Calculated properties

Q: What does r²SCAN give for MgCrRh2 [Fm-3m]?
A: The total magnetic moment is 0.00 μB/formula unit.

Task: estimate the r²SCAN result for MoSn15Ge16Si31N [P1] (remark: the magnetic order is undecided).
Answer: net moment per formula unit 2.97 μB

Task: estimate the r2SCAN+D4 result for Cu3AuAs [P4/nmm].
Answer: magnetic moment 0.00 μB per formula unit

Task: estimate the WC result for Mn4Ni5 [I4/mmm] (remark: not the ground state).
Answer: total magnetic moment per formula unit 16.53 μB

Q: What does r²SCAN give for Y3Co4Ga4 [I-43m]?
A: The total spin moment per formula unit is 0.00 μB.

Task: estimate the r2SCANh result for Rb2HgH4 [Fddd].
Answer: net moment per formula unit 0.00 μB

Task: estimate the r²SCAN result for GdZn3 [Pm-3m].
Answer: net magnetic moment 0.00 μB per formula unit

Q: What does r²SCAN give for MgHfOs2 [Fm-3m]?
A: The magnetic moment is 0.00 μB/formula unit.